Computed values

Task: estimate the r2SCAN+rVV10 result for SeTe2 [P6_3mc] (absolute temperature 300 K).
Answer: median group velocity of heat-carrying phonons along the direction of highest thermal conductivity 1.3 km/s and median τ of heat-carrying phonons along the κ_max direction 9.6 ps

Task: estimate the DFT-r2SCAN result for magnesium metavanadate (MgV2O6) [C2/c] (absolute temperature 300 K).
Answer: median speed of the phonons responsible for heat conduction along the hardest heat-flow direction 1.8 km/s and κ-weighted median phonon lifetime for transport along the least conductive direction 3.9 ps

Task: estimate the r2SCAN+rVV10 result for Al2S2Se [C2/m] (absolute temperature 300 K).
Answer: median group velocity of heat-carrying phonons along the direction of highest thermal conductivity 2.5 km/s and median τ of heat-carrying phonons along the κ_max direction 4.0 ps

Q: What does r2SCAN+rVV10 give for SSeSi [P2_1/c] (absolute temperature 300 K)?
A: The median speed of the phonons responsible for heat conduction along the hardest heat-flow direction is 1.2 km/s and the κ-weighted median phonon lifetime for transport along the least conductive direction is 16 ps.

Task: estimate the DFT-r2SCAN result for Ba3Ga2N4 [Pnna] (absolute temperature 600 K).
Answer: median group velocity of heat-carrying phonons along the direction of highest thermal conductivity 2.0 km/s and median τ of heat-carrying phonons along the κ_max direction 0.94 ps

Q: What does DFT-r2SCAN give for B2CdFKO6Zn2 [P-31c] (absolute temperature 300 K)?
A: The median group velocity of heat-carrying phonons is 2.7 km/s.

Q: What does r2SCAN+U+rVV10 give for Cl7SeTi3 [P3] (absolute temperature 300 K)?
A: The median speed of the phonons responsible for heat conduction along the hardest heat-flow direction is 1.4 km/s and the κ-weighted median phonon lifetime for transport along the least conductive direction is 15 ps.

Task: estimate the DFT-r2SCAN result for AgAsO6Se [P312] (absolute temperature 600 K).
Answer: median group velocity of heat-carrying phonons along the direction of highest thermal conductivity 2.5 km/s and median τ of heat-carrying phonons along the κ_max direction 1.0 ps

Q: What does r2SCAN+rVV10 give for PtSeS [P21/m] (at 300 K)?
A: The median speed of the phonons responsible for heat conduction along the hardest heat-flow direction is 0.64 km/s and the κ-weighted median phonon lifetime for transport along the least conductive direction is 48 ps.

Task: estimate the DFT-r2SCAN result for α-B2O3 [P3121] (at 300 K).
Answer: median speed of the phonons responsible for heat conduction along the hardest heat-flow direction 2.2 km/s and κ-weighted median phonon lifetime for transport along the least conductive direction 4.2 ps

Task: estimate the r2SCAN+rVV10 result for hexagonal Ge2Sb2Te5 [P-3m1] (at 300 K).
Answer: median group velocity of heat-carrying phonons along the direction of highest thermal conductivity 0.98 km/s and median τ of heat-carrying phonons along the κ_max direction 6.9 ps

Task: estimate the r2SCAN+rVV10 result for AlCaGaSe4 [P4/nbm] (absolute temperature 600 K).
Answer: median speed of the phonons responsible for heat conduction along the hardest heat-flow direction 1.6 km/s and κ-weighted median phonon lifetime for transport along the least conductive direction 3.9 ps

Q: What does DFT-r2SCAN give for Hf2InO12P3 [R-3c] (absolute temperature 300 K)?
A: The median group velocity of heat-carrying phonons is 2.0 km/s.

Task: estimate the DFT-r2SCAN result for K2B12H12 [Fm-3] (at 600 K).
Answer: median group velocity of heat-carrying phonons 2.3 km/s

Q: What does r2SCAN+rVV10 give for CoGeTe3 [R-3] (absolute temperature 300 K)?
A: The median speed of the phonons responsible for heat conduction along the hardest heat-flow direction is 1.2 km/s and the κ-weighted median phonon lifetime for transport along the least conductive direction is 100 ps.

Q: What does r2SCAN+U give for Mn2O3F [Amm2] (at 600 K)?
A: The median speed of the phonons responsible for heat conduction along the hardest heat-flow direction is 2.1 km/s and the κ-weighted median phonon lifetime for transport along the least conductive direction is 4.3 ps.

Q: What does r2SCAN+U give for FFeO4Se [C2/c] (absolute temperature 300 K)?
A: The median group velocity of heat-carrying phonons along the direction of highest thermal conductivity is 2.6 km/s and the median τ of heat-carrying phonons along the κ_max direction is 5.6 ps.

Task: estimate the DFT-r2SCAN result for NdZnSbO [P4/nmm] (at 600 K).
Answer: median speed of the phonons responsible for heat conduction along the hardest heat-flow direction 1.7 km/s and κ-weighted median phonon lifetime for transport along the least conductive direction 13 ps

Q: What does r2SCAN+rVV10 give for Br5La2 [P2_1/m] (absolute temperature 600 K)?
A: The median speed of the phonons responsible for heat conduction along the hardest heat-flow direction is 1.0 km/s and the κ-weighted median phonon lifetime for transport along the least conductive direction is 7.2 ps.

Q: What does DFT-r2SCAN give for KO6SV [P2_12_12_1] (absolute temperature 300 K)?
A: The median group velocity of heat-carrying phonons is 2.2 km/s.

Q: What does DFT-r2SCAN give for Nd2S3 [Pnma] (at 300 K)?
A: The median group velocity of heat-carrying phonons along the direction of highest thermal conductivity is 1.8 km/s and the median τ of heat-carrying phonons along the κ_max direction is 6.8 ps.

Q: What does r2SCAN+U+rVV10 give for titanium(III) oxychloride (TiOCl) [Pmmn] (absolute temperature 300 K)?
A: The median group velocity of heat-carrying phonons along the direction of highest thermal conductivity is 3.2 km/s and the median τ of heat-carrying phonons along the κ_max direction is 4.9 ps.

Q: What does r2SCAN+U give for Cu2NiO4Sn [P2/m] (absolute temperature 300 K)?
A: The median group velocity of heat-carrying phonons along the direction of highest thermal conductivity is 3.6 km/s and the median τ of heat-carrying phonons along the κ_max direction is 89 ps.

Q: What does DFT-r2SCAN give for ErNaO2 [R-3m] (absolute temperature 600 K)?
A: The median speed of the phonons responsible for heat conduction along the hardest heat-flow direction is 2.0 km/s and the κ-weighted median phonon lifetime for transport along the least conductive direction is 7.7 ps.